Simulation summary

## K3Y2NpTe6 [C2/m]
r2SCAN+rVV10 results
net magnetic moment μ: 0.33 μ_B/atom

## La3NiAl3Ge2 [P-62m]
r2SCAN results
net magnetic moment μ: 0.00 μ_B/atom

## SiTeS4 [P2_1/c]
r2SCAN+rVV10 results
net magnetic moment μ: 0.00 μ_B/atom

## Sc6IrGe2 [P-62m]
r2SCAN results
net magnetic moment μ: 0.18 μ_B/atom

## Cr2CuAs2 [P3m1]
r2SCAN+rVV10 results
net magnetic moment μ: 1.40 μ_B/atom

## trimanganese silicide (Mn3Si) [Pm-3n]
HSE06 results
net magnetic moment μ: 3.00 μ_B/atom

## MgNpRuO6 [P2_1]
r2SCAN results
net magnetic moment μ: 0.00 μ_B/atom

## Ba2PuTiO6 [Fm-3m]
r2SCAN results
net magnetic moment μ: 0.00 μ_B/atom

## PtTeBr2 [P-1]
r2SCAN+rVV10 results
net magnetic moment μ: 0.00 μ_B/atom

## La2CuN3 [Immm], +1.2% biaxial strain in the (100) plane
r2SCAN results
net magnetic moment μ: 0.06 μ_B/atom

## K2BeSnTe4 [I-42m]
r2SCAN+rVV10 results
net magnetic moment μ: 0.00 μ_B/atom

## Ge2WO5 [Cc]
r2SCAN+rVV10 results
net magnetic moment μ: 0.00 μ_B/atom

## Rb3CdF6 [P21/c]
r2SCAN results
net magnetic moment μ: 0.10 μ_B/atom

## CaTiTeO6 [P312]
r2SCANh results
net magnetic moment μ: 0.00 μ_B/atom

## Gd3Te2Se2 [C2/m]
r2SCAN+rVV10 results
net magnetic moment μ: 0.00 μ_B/atom

## Sr2CaLa2Ti3O12 [P1]
r2SCAN results
net magnetic moment μ: 0.00 μ_B/atom